Computed values

GAM predicts that CdAlPSe (R3m, #160) has a cell volume (hexagonal axes) of 298.7 Å³, a number of formula units Z of 3 and a volume per atom of 24.89 Å³.
DFT (r2SCAN) predicts that TiZrO4 (I-4m2, #119) has a unit-cell volume of 154.3 Å³, a number of formula units Z of 2 and a volume per atom of 12.86 Å³.
DFT (r2SCAN) gives ZrRh2Ag (P4/mmm) a unit cell volume (4 atoms) of 63.83 Å³.
HSEsol predicts that MnCo2In3 (P4/mmm, #123) (remark: doubtful) has a unit cell volume (6 atoms) of 101.3 Å³ and a volume per atom of 16.88 Å³.
r2SCAN+rVV10 predicts that K2BrClF2 (I4mm, #107) has a unit cell volume of 362.3 Å³ and a number of atoms in the cell of 12.
PET-OMat-S (machine-learned potential) gives MgZn2Ge3 (Cmmm) (remark: doubtful: it relaxed to a cell whose proportions differ from the given one's by over 8%) a cell volume V (Z = 2) of 221.1 Å³ and a volume per atom of 18.43 Å³.
DFT (r2SCAN) predicts that MgAlInPbO6 (R3) has a unit cell volume (hexagonal axes, Z = 3) of 340.6 Å³ and a volume per atom of 11.35 Å³.
DFT (r2SCAN) gives TaTiW2 (P4/mmm, #123) a cell volume V of 65.71 Å³, a number of formula units Z of 1 and a volume per atom of 16.43 Å³.
DFT (PBEsol) gives BaHgPb (C2/m, #12) a volume of the conventional unit cell of 383.3 Å³, a number of atoms in the cell of 12 and a volume per atom of 31.94 Å³.
DFT (r2SCAN) gives antifluorite potassium telluride a volume of the conventional unit cell of 548.6 Å³, a number of formula units Z of 4 and a volume per atom of 45.71 Å³.
hybrid DFT (HSE06) gives Mg2ZnGa5 (Cmmm, #65) a volume of the conventional unit cell (Z = 2) of 288.2 Å³.
r2SCAN+U predicts that CsCoO2 (Fmmm, #69) has a unit cell volume of 695.4 Å³ and a number of formula units Z of 8.
hybrid DFT (HSE06) gives Mg2Cd4Y3Ag3 (Imm2) a unit cell volume (Z = 2) of 526.2 Å³.
DFT (LDA) predicts that TiAlCu2 (P4mm, #99) has a volume of the unit cell (4 atoms) of 52.06 Å³.
LAK gives K2NiF4-type Ba2ZrO4 a unit cell volume of 243.3 Å³, a number of atoms in the cell of 14 and a volume per atom of 17.38 Å³.
PET-MAD-S 1.6+D3(BJ) (machine-learned potential) predicts that beryllium selenide (BeSe) (P-3m1, #164) has a volume of the conventional unit cell (Z = 2) of 72.30 Å³.
AM05 gives ScGaN2 (R-3m, #166) a cell volume (hexagonal axes) of 247.1 Å³, a number of formula units Z of 6 and a volume per atom of 10.29 Å³.
DFT (LDA) gives CrPd2PtNi4 (P4/mmm, #123) (remark: not the ground state) a cell volume V (8 atoms) of 94.76 Å³.
DFT (r2SCAN) predicts that LiTaO2 (P6_3/mmc, #194) has a volume of the unit cell (Z = 2) of 75.85 Å³.
r2SCAN+rVV10 gives Mg4Ta2Ni3Pd3 (P4/mmm, #123) a volume of the conventional unit cell (Z = 1) of 176.2 Å³ and a volume per atom of 14.68 Å³.
PET-OMAD-S+D3(BJ) (machine-learned potential) gives ordered In0.5Al0.5P (Pmc2_1, #26) a unit-cell volume of 177.3 Å³ and a number of atoms in the cell of 8.
PET-MAD-S 1.6 (machine-learned potential) predicts that SrCaAg4Al4 (Imma, #74) has a conventional cell volume of 856.1 Å³ and a number of formula units Z of 4.
PET-MAD-S 1.6 (machine-learned potential) predicts that Li2GeSe3 (Imm2, #44) has a conventional cell volume of 283.9 Å³ and a number of atoms in the cell of 12.
hybrid DFT (HSE06) predicts that MgZrSi2O7 (C2) has a unit cell volume of 252.5 Å³ and a number of formula units Z of 2.
DFT (r2SCAN) predicts that FeCo5Ga2 (I4/mmm, #139) has a cell volume V (16 atoms) of 185.3 Å³.
DFT (r2SCAN) predicts that Ni5GeAs2 (Immm) has a volume of the unit cell of 201.9 Å³ and a number of atoms in the cell of 16.
DFT (PBE) predicts that Na2Mn2AsSb (P4mm, #99) (remark: not the ground state) has a unit cell volume of 122.0 Å³, a number of formula units Z of 1 and a volume per atom of 20.34 Å³.
DFT (r2SCAN) gives In2Ga3P4As (Cm, #8) a conventional cell volume of 455.6 Å³, a number of formula units Z of 2 and a volume per atom of 22.78 Å³.
HSEsol gives Pb2GeSe4 (Ama2, #40) a conventional cell volume (Z = 4) of 766.9 Å³.
DFT (PBE) gives zinc-blende CdTe (F-43m) a unit-cell volume of 289.9 Å³ and a number of formula units Z of 4.
r2SCAN+rVV10 gives ZnMnCr4Te8 (F-43m, #216) a unit-cell volume of 1483 Å³, a number of formula units Z of 4 and a volume per atom of 26.48 Å³.
MACE-MPA-0 (machine-learned potential) gives ordered Ge0.5Si0.5O2 (Fmmm, #69) a unit-cell volume of 947.4 Å³ and a number of atoms in the cell of 48.